{"compound": "amorphous As13Se72Te15", "method": "r²SCAN+rVV10", "density ρ [g cm⁻³]": 4.590, "elastic modulus [GPa]": 14.338, "⟨CN⟩": 2.157, "average bond length [angstrom]": 2.459}
{"compound": "Sr(VO)2(PO4)2", "space_group": "Fdd2", "method": "r²SCAN+U", "density ρ [g cm⁻³]": 3.96, "ΔE vs. competing phases [meV atom⁻¹]": -3}
{"compound": "manganese vanadium sulfide (Mn2VS6)", "space_group": "C2/m", "method": "r²SCAN+rVV10", "density ρ [g cm⁻³]": 3.59}
{"compound": "amorphous Ni50W50", "method": "r²SCAN", "remark": "a learned potential made the glass", "density ρ [g cm⁻³]": 15.104, "⟨CN⟩": 12.34, "average bond length [angstrom]": 2.663, "energy of formation from the elements [eV/atom]": 0.209}
{"compound": "amorphous Zr67W28Si5", "method": "r²SCAN", "remark": "a learned potential made the glass", "density ρ [g cm⁻³]": 9.12}
{"compound": "sodium bismuth sulfide", "space_group": "R-3m", "method": "PBEsol", "density ρ [g cm⁻³]": 5.243, "average nearest-neighbor distance [angstrom]": 2.841, "cell parameter a [angstrom]": 4.013, "length of lattice vector c [angstrom]": 20.17, "average Na-site bond length (6 nearest neighbors) [angstrom]": 2.907}
{"compound": "titanium selenide (Ti2Se5)", "space_group": "P-1", "method": "r²SCAN+rVV10", "density ρ [g cm⁻³]": 5.27, "ΔE vs. competing phases [meV atom⁻¹]": 7, "atomisation energy per atom [eV/atom]": 4.45}
{"compound": "barium thorium sulfide (Ba3ThS7)", "space_group": "Imm2", "method": "r²SCAN+rVV10", "density ρ [g cm⁻³]": 4.65, "ΔE vs. competing phases [meV atom⁻¹]": -7, "atomisation energy per atom [eV/atom]": 5.17}
{"compound": "amorphous Ge28In8Te59Se5", "method": "r²SCAN+rVV10", "remark": "a learned potential made the glass", "density ρ [g cm⁻³]": 5.464, "elastic modulus [GPa]": 23.551, "⟨CN⟩": 2.883, "average bond length [angstrom]": 2.714, "energy of formation from the elements [eV/atom]": -0.036}
{"compound": "rubidium palladium phosphide (Rb2PdP2)", "space_group": "Cmcm", "method": "r²SCAN+rVV10", "density ρ [g cm⁻³]": 4.01, "ΔE vs. competing phases [meV atom⁻¹]": -91, "atomisation energy per atom [eV/atom]": 3.26}
{"compound": "CdIn2Po4", "space_group": "I-4", "method": "r²SCAN+rVV10", "density ρ [g cm⁻³]": 7.39, "atomisation energy per atom [eV/atom]": 2.65}
{"compound": "Ba4FeNbO8", "space_group": "Cmmm", "method": "r²SCAN+U", "density ρ [g cm⁻³]": 6.20, "ΔE vs. competing phases [meV atom⁻¹]": -27}
{"compound": "iron bismuth oxide (Fe2BiO)", "space_group": "I41/amd", "method": "r²SCAN", "density ρ [g cm⁻³]": 7.88, "ΔE vs. competing phases [meV atom⁻¹]": 403, "atomisation energy per atom [eV/atom]": 3.93, "DOS at EF [per eV per atom]": 0.45}
{"compound": "AgCuCl6", "space_group": "R-3", "method": "r²SCAN", "density ρ [g cm⁻³]": 3.566, "average nearest-neighbor distance [angstrom]": 2.346, "cell parameter a [angstrom]": 6.165, "length of lattice vector c [angstrom]": 16.30, "average Cl-site bond length (2 nearest neighbors) [angstrom]": 2.399}
{"compound": "cesium indium antimonide (CsInSb4)", "space_group": "Pnma", "method": "r²SCAN", "density ρ [g cm⁻³]": 5.21, "ΔE vs. competing phases [meV atom⁻¹]": -30, "atomisation energy per atom [eV/atom]": 2.55}
{"compound": "melt-quenched amorphous arsenic-tellurium (19 at.% As and 81 at.% Te)", "method": "r²SCAN+rVV10", "remark": "a learned potential made the glass", "density ρ [g cm⁻³]": 5.593, "⟨CN⟩": 2.38, "average bond length [angstrom]": 2.761, "energy of formation from the elements [eV/atom]": 0.122}
{"compound": "calcium praseodymium silicide (CaPrSi3)", "space_group": "Cmcm", "method": "r²SCAN", "density ρ [g cm⁻³]": 4.02, "ΔE vs. competing phases [meV atom⁻¹]": 23, "DOS at EF [per eV per atom]": 0.45}
{"compound": "Pd2Pt4Au3 intermetallic", "space_group": "C2/m", "method": "r²SCAN", "density ρ [g cm⁻³]": 18.37, "ΔE vs. competing phases [meV atom⁻¹]": 30, "atomisation energy per atom [eV/atom]": 4.58, "DOS at EF [per eV per atom]": 1.04}
{"compound": "zirconium rhodium silicide (Zr4Rh7Si6)", "space_group": "Im-3m", "method": "r²SCAN", "density ρ [g cm⁻³]": 8.03, "ΔE vs. competing phases [meV atom⁻¹]": 7, "atomisation energy per atom [eV/atom]": 6.30, "DOS at EF [per eV per atom]": 0.32}
{"compound": "La3VO7", "space_group": "Cm", "method": "r²SCAN", "density ρ [g cm⁻³]": 5.87, "ΔE vs. competing phases [meV atom⁻¹]": 88, "atomisation energy per atom [eV/atom]": 6.68}
{"compound": "Sc3Co3InGe2", "space_group": "P-62m", "method": "r²SCAN", "density ρ [g cm⁻³]": 6.33, "ΔE vs. competing phases [meV atom⁻¹]": 84, "atomisation energy per atom [eV/atom]": 4.55, "DOS at EF [per eV per atom]": 0.44}
{"compound": "vanadium chromium sulfide (V4CrS4)", "space_group": "I4/m", "method": "r²SCAN", "density ρ [g cm⁻³]": 5.120, "average nearest-neighbor distance [angstrom]": 2.328, "cell parameter a [angstrom]": 8.834, "length of lattice vector c [angstrom]": 3.192, "average S-site bond length (6 nearest neighbors) [angstrom]": 2.383}
{"compound": "neodymium aluminate perovskite", "space_group": "R-3c", "method": "r²SCAN", "density ρ [g cm⁻³]": 6.87, "ΔE vs. competing phases [meV atom⁻¹]": -74, "observed": "density 7030 kg/m³"}